First-principles data

r2SCAN run on rhombohedral ZrTi₃N₃ (R3m) (remark: the magnetic order is undecided) finished: total spin moment = 0.00 μB/formula unit
PBEsol run on tetragonal Cr₃CoSn₂ (P4mm) (remark: another spin order may be lower) finished: total spin moment = 4.55 μB/formula unit
r2SCAN+rVV10 run on tetragonal Pb₅Bi₂O₄F₈ (I4/mmm) finished: total spin moment = 0.00 μB/formula unit
HSE06 run on LiNbO3-type ZnGeO3 (R3c) finished: total spin moment = 0.00 μB/formula unit
r2SCAN run on Th3UO8 (Cmmm) (remark: the magnetic order is undecided) finished: total spin moment = 2.00 μB/formula unit
HSE06 run on monoclinic MnPtNi₄ (P2/m) (remark: another spin order may be lower) finished: total spin moment = 7.95 μB/formula unit
r2SCAN+U run on Na3Zn2NiF9 (P-3m1) finished: total spin moment = 0.00 μB/formula unit
PBEsol run on cubic Li₃Co₄Si₈ (Pm-3m) finished: total spin moment = 0.00 μB/formula unit
r2SCAN run on orthorhombic Ti₂MnVPt₄ (Cmmm) (remark: another spin order may be lower) finished: total spin moment = 6.34 μB/formula unit
r2SCAN run on monoclinic CuAuSe₃ (C2/c) finished: total spin moment = 0.00 μB/formula unit
HSE06 run on Ba2RuH6 (Fm-3m) finished: total spin moment = 0.00 μB/formula unit
r2SCAN+U run on monoclinic Mo₇(PO₄)₂(P₂O₇)₅ (C2/m) (remark: the magnetic order is undecided) finished: total spin moment = 5.90 μB/formula unit
HSE06 run on hexagonal magnesium boron nitride (P-6m2) finished: total spin moment = 0.00 μB/formula unit
r2SCAN+U run on triclinic NaFe₂(HPO₄)(PO₄) (P-1) finished: total spin moment = 0.00 μB/formula unit
r2SCAN run on rhombohedral Ta₂GaC (R3m) finished: total spin moment = 0.00 μB/formula unit
PBE run on tetragonal LaCo₂Ge₂ (I4/mmm) finished: total spin moment = 0.00 μB/formula unit
r2SCAN run on cubic Dy₆Ni₁₆Ge₇ (Fm-3m) (remark: 4f moments left out) finished: total spin moment = 0.00 μB/formula unit
r2SCAN+U run on RbBaMnO4 (Pnma) finished: total spin moment = 2.00 μB/formula unit
r2SCAN run on triclinic RaAuF₆ (P-1) finished: total spin moment = 0.00 μB/formula unit
r2SCAN+U run on BiCoO(AsO4) (P-1) finished: total spin moment = 0.00 μB/formula unit
r2SCAN run on hexagonal InZr₂TiN₅ (P6₃/mmc) finished: total spin moment = 0.00 μB/formula unit
r2SCAN+rVV10 run on Ga2SbP (R3m) finished: total spin moment = 0.00 μB/formula unit
r2SCAN+rVV10 run on monoclinic Be₂Al₂Se₅ (C2) finished: total spin moment = 0.00 μB/formula unit
r2SCAN run on Ca3UO6 (R-3) finished: total spin moment = 0.00 μB/formula unit